With r2SCAN meta-GGA, we obtain for Rh2PdSn2 (P4/mbm) an electrons per atom (filled shells, Rh 4d) of 8.5, a band centre from the Fermi level (filled shells, Rh 4d) of -2.53 eV, an electrons per atom (filled shells, Pd 4d) of 9.4, a band centre from the Fermi level (filled shells, Pd 4d) of -2.28 eV, an electrons per atom (filled shells, Sn 5s) of 1.3 and a band centre from the Fermi level (filled shells, Sn 5s) of -8.46 eV.
Calculations on Zr2Cu2Si2AsP (P4mm) with r2SCAN meta-GGA yield an electrons per atom (filled shells, As 4s) of 1.5, a band centre from the Fermi level (filled shells, As 4s) of -12.23 eV, an electrons per atom (filled shells, As 4p) of 3.9, a band centre from the Fermi level (filled shells, As 4p) of -4.24 eV, an electrons per atom (filled shells, P 3p) of 4.0 and a band centre from the Fermi level (filled shells, P 3p) of -4.47 eV.
Calculations on SrGeV2O8 (C2/c) with r2SCAN meta-GGA yield an electrons per atom (filled shells, Ge 4s) of 0.5, a band centre from the valence band top (filled shells, Ge 4s) of -7.33 eV, an electrons per atom (filled shells, Ge 4p) of 0.9, a band centre from the valence band top (filled shells, Ge 4p) of -4.67 eV, an electrons per atom (filled shells, V 3d) of 2.9 and a band centre from the valence band top (filled shells, V 3d) of -2.93 eV.
Calculations on Rh2SiAs (Pmc21) with r2SCAN meta-GGA yield an electrons per atom (filled shells, Rh 4d) of 8.3, a band centre from the Fermi level (filled shells, Rh 4d) of -3.33 eV, an electrons per atom (filled shells, Si 3p) of 2.6, a band centre from the Fermi level (filled shells, Si 3p) of -4.21 eV, an electrons per atom (filled shells, As 4s) of 1.6 and a band centre from the Fermi level (filled shells, As 4s) of -12.33 eV.